Computed values

| Compound | Symmetry | Case | Functional | Lattice thermal conductivity along c at 300 K by the Boltzmann equation in PBEsol [W/(m K)] |
|---|---|---|---|---|
| ZrOSe | P213 | temperature: 300 | DFT (PBEsol) | 7.59 |